| Compound | Space group | Functional | Result |
|---|---|---|---|
| cubic Co3 Cu1 N1 | Pm-3m, No. 221 | hybrid DFT (HSE06) | unit cell volume 52.87 Å³; number of atoms in the cell 5 |
| orthorhombic ordered Sn0.5Si0.5 | Pmma, No. 51 | PET-OMat-S (machine-learned potential) | unit cell volume (8 atoms) 220.6 Å³; volume per atom 27.58 Å³ |
| rhombohedral Mg1 O1 | R-3m, No. 166 | MACE-MPA-0 (machine-learned potential) | unit cell volume (hexagonal axes, 48 atoms) 466.1 Å³ |
| PbSnTe2 | P21/m | r2SCAN+rVV10 | unit cell volume 264.8 Å³; number of formula units Z 2 |
| UPd2Sn2 | I4/mmm | DFT (PBEsol) | unit cell volume 210.3 Å³; number of formula units Z 2; volume per atom 21.03 Å³ |
| dhcp Pd | - | DFT-LDA | unit cell volume (4 atoms) 56.51 Å³; volume per atom 14.13 Å³ |
| tetragonal As1 Co2 La1 Si1 | I4mm, No. 107 | DFT (r2SCAN) | unit cell volume 165.9 Å³; number of formula units Z 2 |
| monoclinic Nb2 Ni1 Si8 Ti5 | Pm, No. 6 | DFT (PBEsol) | unit cell volume 232.2 Å³; number of formula units Z 1 |